DFT results

LAK run on tetragonal Nb2Mo5W (space group #139) (remark: doubtful: it includes the strain energy of another functional's geometry) finished: E_mix (ref. NbW3 and NbMo3, both P4/mmm) = -10.76 meV/atom